Computed values

GW (G0W0@r2SCAN) run on Tl3HoS3 (P21/m) (remark: 4f levels left out) finished: computed band gap = 1.95 eV
r2SCAN+rVV10 run on orthorhombic Bi2CaIn2 (Cmcm, orthorhombic) finished: colour CIELAB (L*) = 87, colour CIELAB (a*) = 1, colour CIELAB (b*) = 3, colour CIELAB (C*) = 3
G0W0@HSE06 run on gamma-O3W, with r2SCAN cell and atomic positions finished: computed band gap = 3.42 eV; vs measured: band gap 2.6 eV
TPSS run on orthorhombic Al3As2P (Imm2, orthorhombic), (010) surface, film thickness 6.0 Å finished: surface energy = 0.81 J/m2
LDA run on V3Cu (Pm-3n) (remark: doubtful: the smearing may have much effect on the result) finished: density of states within about 0.2 eV of the Fermi level = 1.739 states/eV per atom, largest spin moment on one atom = 0.000 μB
r2SCAN run on orthorhombic NbPdRhRu (Pmmm, orthorhombic) finished: electrons per atom (filled shells, Pd 4d) = 9.1, band centre from the Fermi level (filled shells, Pd 4d) = -3.97 eV
HSE06 run on trigonal CaI6Mn2 (P-31m, trigonal) finished: computed band gap = 3.78 eV
r2SCAN run on trigonal O14P2Pb3WZn3 (P321, trigonal) finished: shear modulus = 31.5 GPa, Young's modulus = 84.1 GPa, Poisson ratio = 0.33, density = 6.76 g/cm³, hydrostatic bulk modulus = 84.2 GPa, universal anisotropy index = 0.03